NaCrVO4 (space group Cmc21) | r²SCAN+U | net moment per formula unit 0.00 μB
MnFeHfGe2 (space group I-4m2) | PBEsol (remark: another spin order may be lower) | net moment per formula unit 3.47 μB
Co3B (space group Pnma) | r²SCAN+rVV10 | net moment per formula unit 4.13 μB
MnAu9Cu2 (space group P4/mmm) | OFR2 (remark: another spin order may be lower) | net moment per formula unit 4.46 μB
V15Bi (space group Pm-3m) | PBEsol | net moment per formula unit 0.00 μB
Cr3V2O10 (space group P42/mnm) | r²SCAN+U | net moment per formula unit 8.00 μB
Ca2CdAsP (space group Cmc21) | r²SCAN | net moment per formula unit 0.00 μB
Y2Co2In2C (space group C2/m) | r²SCAN | net moment per formula unit 0.00 μB
MgZn2-type CeOs2 | r²SCAN | net moment per formula unit 0.00 μB
CdPtO3 (space group Pmma) | HSE06 | net moment per formula unit 0.00 μB
Zn5NiO6 (space group C2/m) | WC (remark: another spin order may be lower) | net moment per formula unit 2.00 μB
FeIrNi6 (space group P4/mmm) | r²SCAN (remark: another spin order may be lower) | net moment per formula unit 8.99 μB
BaSc2FeO6 (space group R-3) | HSE06 (remark: another spin order may be lower) | net moment per formula unit 2.0 μB
HfNF (space group Pbcm) | r²SCAN | net moment per formula unit 0.00 μB
Mg3Ir2In2 (space group R-3m) | r²SCAN | net moment per formula unit 0.00 μB
Ni2Mn3O8 (space group C2/m) | r²SCAN | net moment per formula unit 5.00 μB
Hf5SnSb3 (space group P63/mcm) | r²SCAN | net moment per formula unit 0.00 μB
stannite-type CuZn2GaSe4 | r²SCAN+rVV10 | net moment per formula unit 0.00 μB
KNi2P2 (space group I4/mmm) | r²SCAN | net moment per formula unit 0.00 μB
MnCo2Ge (space group Fm-3m) | LDA | net moment per formula unit 5.00 μB
WTe2 (space group P21/m) | r²SCAN+D4 | net moment per formula unit 0.00 μB
YAl2C2 (space group P63/mmc) | r²SCAN | net moment per formula unit 0.00 μB
PbCdOF2 (space group Cmcm) | r²SCAN+rVV10 | net moment per formula unit 0.00 μB
ZrV2NbN4 (space group P4/mmm) | PBEsol (remark: not the ground state) | net moment per formula unit 0.89 μB